First-principles data

- NaICl$_2$ (C2/c, monoclinic): MS-B86bl unit cell volume 572.2 Å³, number of atoms in the cell 16
- Al$_3$PS$_3$ (Pm, monoclinic): DFT (r2SCAN) unit cell volume 149.7 Å³, number of formula units Z 1, volume per atom 21.38 Å³
- LuPd3 (Pm-3m): SevenNet-0 (machine-learned potential) unit cell volume 68.31 Å³, number of formula units Z 1, volume per atom 17.08 Å³
- Pb$_4$ZnSe$_2$Te$_3$ (I4mm, tetragonal): PET-OMat-S (machine-learned potential) unit cell volume (20 atoms) 632.0 Å³
- orthorhombic BiF$_3$: DFT (r2SCAN) unit cell volume 222.7 Å³, number of atoms in the cell 16, volume per atom 13.92 Å³
- Fe$_2$Ni$_3$Ag$_3$ (P4mm, tetragonal): SevenNet-l3i5 (machine-learned potential) unit cell volume 111.3 Å³, number of atoms in the cell 8
- GaCl$_3$ (C2/m, monoclinic): DFT-PBE unit cell volume (16 atoms) 603.2 Å³
- PbGeSi$_4$ (Cm, monoclinic): DFT-PBEsol unit cell volume 276.8 Å³, number of atoms in the cell 12
- TaW2Nb (F-43m): PET-OMat-S (machine-learned potential) unit cell volume (16 atoms) 273.0 Å³, volume per atom 17.07 Å³
- Cu$_2$ZnSiTeSe$_3$ (P1, triclinic): HSE06+D3 unit cell volume (Z = 1) 173.8 Å³, volume per atom 21.72 Å³
- La$_2$Rh$_4$NiPdB$_2$ (I4/mmm, tetragonal): MACE-MPA-0 (machine-learned potential) unit cell volume 311.7 Å³, number of formula units Z 2
- CsY(SeO$_3$)$_2$ (P6$_3$mc, hexagonal): DFT-PBE unit cell volume (Z = 2) 442.6 Å³
- ZrO2 (Pca21): PET-OMat-S (machine-learned potential) unit cell volume 139.2 Å³, number of formula units Z 4
- ordered NaBr$_{0.75}$I$_{0.25}$ (I$\bar{4}$2m, tetragonal): DFT (r2SCAN) unit cell volume (16 atoms) 593.8 Å³
- rhombohedral KIO$_3$: DFT (LDA) unit cell volume (hexagonal axes, Z = 3) 238.4 Å³, volume per atom 15.89 Å³
- LaAu$_2$AgAl$_2$ (P$\bar{3}$m1, trigonal): PET-OMAD-S (machine-learned potential) unit cell volume 119.1 Å³, number of atoms in the cell 6, volume per atom 19.85 Å³
- HfNiAl (P$\bar{6}$2m, hexagonal): DFT (r2SCAN) unit cell volume (Z = 3) 138.2 Å³
- Eu$_2$ZnGe$_2$OS$_6$ (P$\bar{4}$2$_1$m, tetragonal): PBE0 unit cell volume (24 atoms) 551.0 Å³
- TiCoSn (F-43m): DFT (r2SCAN) unit cell volume (12 atoms) 209.0 Å³, volume per atom 17.42 Å³
- Hf$_2$SeSCl$_4$ (P4/mmm, tetragonal): PET-MAD-S 1.6 (machine-learned potential) unit cell volume 500.8 Å³, number of formula units Z 2
- BaTaO$_2$N (Pmc2$_1$, orthorhombic): r2SCAN+rVV10 unit cell volume (10 atoms) 139.1 Å³
- Sr$_2$PtAg (R3m, rhombohedral): PET-MAD-S 1.6 (machine-learned potential) unit cell volume (hexagonal axes, Z = 3) 421.8 Å³
- KNS$_3$ (R3m, rhombohedral): r2SCAN+SOC unit cell volume (hexagonal axes) 362.9 Å³, number of atoms in the cell 15, volume per atom 24.20 Å³
- Mo$_3$Ru (Immm, orthorhombic): DFT (r2SCAN) unit cell volume 121.5 Å³, number of formula units Z 2, volume per atom 15.19 Å³
- orthorhombic MgGeN$_2$ (Pna2$_1$, orthorhombic): DFT-PBEsol unit cell volume 188.6 Å³, number of atoms in the cell 16, volume per atom 11.79 Å³
- In$_5$P$_3$As$_2$ (R3m, rhombohedral): DFT-PBEsol unit cell volume (hexagonal axes) 795.2 Å³, number of formula units Z 3, volume per atom 26.51 Å³
- ordered InTe$_{0.5}$Se$_{0.5}$ (P$\bar{6}$m2, hexagonal): r2SCAN+rVV10 unit cell volume (8 atoms) 259.7 Å³
- Pb$_2$AlTaO$_6$ (P4/mmm, tetragonal): DFT (LDA) unit cell volume 118.3 Å³, number of atoms in the cell 10, volume per atom 11.83 Å³
- CeRh$_2$Sn$_2$ (P4/nmm, tetragonal): DFT (r2SCAN) unit cell volume (10 atoms) 215.1 Å³
- RuCoGa$_2$ (Fm$\bar{3}$m, cubic): DFT-PBEsol unit cell volume 199.9 Å³, number of formula units Z 4, volume per atom 12.49 Å³
- LaRh$_2$Si$_2$ (I4/mmm, tetragonal): DFT-PBEsol unit cell volume 171.6 Å³, number of formula units Z 2
- AlCrSbO₆ (No. 102): DFT (r2SCAN) unit cell volume 178.9 Å³, number of formula units Z 2